DFT results

Task: estimate the HSE06+SOC result for conduction electrons in AuSbF6 [Fm-3m].
Answer: Seebeck coefficient at 900 K (doping 1e+18 per cm³) -547 μV/K, Seebeck coefficient at 900 K (doping 1e+19 per cm³) -350 μV/K and Seebeck coefficient at 900 K (doping 1e+20 per cm³) -166 μV/K

Q: What does r2SCAN give for the hafnium–scandium complex (Hf_Al–Sc_Al) in 2H-AlN?
A: The lowest energy found relative to the nearest pair (charge +1, 4.37 Å apart) is 0.00 eV.

Q: What does r2SCAN give for Y2ScZrAs4 [P2/m]?
A: The field gradient Vzz (Sc) is 0.38 ×10²¹ V/m², the field gradient's asymmetry (Sc) is 0.79, the quadrupole coupling size (Sc) is 2.02 MHz, the highest NQR line (Sc) is 0.403 MHz, the field gradient Vzz (Zr) is 1.07 ×10²¹ V/m² and the field gradient's asymmetry (Zr) is 0.33.

Task: estimate the HSE06 result for NaAc3Mn2O9 [P-3m1].
Answer: theoretical least direct gap 4.21 eV and theoretical band gap with spin-orbit coupling 3.86 eV

Q: What does PBEsol give for Au5Ag [P4/mmm] (on the lattice of Au5Cu)?
A: The lowest optical phonon at the zone centre (negative if imaginary) is 49.35 cm⁻¹.

Task: estimate the r2SCAN result for a neutral S vacancy in Ag2BeSiS4 [I-4].
Answer: change of the net moment by a vacancy 0.00 μB

Task: estimate the HSE06+SOC result for holes in zabuyelite (Li2CO3) [C2/c] (remark: The holes are so heavy that they may hop rather than move in bands, which the calculation assumes).
Answer: highest power factor over relaxation time (300 K) 21 ×10¹⁰ W/(m K² s), highest power factor over relaxation time (600 K) 23 ×10¹⁰ W/(m K² s) and highest power factor over relaxation time (900 K) 21 ×10¹⁰ W/(m K² s)

Q: What does r2SCAN give for Sr2ZnGa7 [P-4m2]?
A: The bulk modulus is 58 GPa.

Q: What does r2SCAN give for Ca4PdAu [C2/c]?
A: The states at Fermi level with spin-orbit coupling is 0.54 per eV per atom.

Q: What does r2SCAN give for Zr2Ni2Rh [P4/mbm] (remark: elastically unstable)?
A: The elastic constant (C11) is 174 GPa, the elastic constant (C12) is 205 GPa, the elastic constant (C13) is 144 GPa, the elastic constant (C33) is 205 GPa, the elastic constant (C44) is 63.2 GPa and the elastic constant (C66) is 57.7 GPa.

Q: What does r2SCAN give for Ba2PdAg [Fm-3m]?
A: The mean Bader charge (Ba) is 1.15 e, the mean Bader charge (Pd) is -1.35 e and the mean Bader charge (Ag) is -0.95 e.

Task: estimate the PBEsol result for MgZn3O4 [Pm] (+1.5% uniaxial strain along [001]).
Answer: lattice constant a 5.169 Å, lattice constant b 3.236 Å, lattice constant c 5.694 Å, density 4.960 g/cm³, mean distance to the nearest neighbour 1.974 Å and shortest distance from O to its first shell of neighbours 1.963 Å